| Formula | Symmetry | Theory | Result |
|---|---|---|---|
| Hg$_{3}$SeTe$_{2}$ | Cm | Stillinger-Weber (force field) | unit cell volume 381.0 Å³; number of formula units Z 2 |
| In$_{31}$IrSb$_{32}$ | Cm | r2SCAN+rVV10 | unit cell volume (Z = 2) 4381 Å³; volume per atom 34.23 Å³ |
| Al$_{2}$CaGe$_{2}$ | P$\bar{3}$m1 | MACE-MPA-0 (machine-learned potential) | unit cell volume 109.0 Å³; number of atoms in the cell 5 |
| O3-sodium cobalt oxide | R$\bar{3}$m | PET-OMAD-S (machine-learned potential) | unit cell volume (hexagonal axes) 111.6 Å³; number of atoms in the cell 12; volume per atom 9.299 Å³ |
| LaMg3 | Fm-3m | DFT-r2SCAN | unit cell volume (16 atoms) 422.1 Å³ |
| InGaAs2 | Pmc21 | DFT (LDA) | unit cell volume 198.6 Å³; number of formula units Z 2 |
| Co2Pd2SbAs | P4mm | SevenNet-l3i5 (machine-learned potential) | unit cell volume 90.85 Å³; number of formula units Z 1 |
| LiHgI3 | I-4 | r2SCAN+rVV10 | unit cell volume (Z = 10) 1810 Å³ |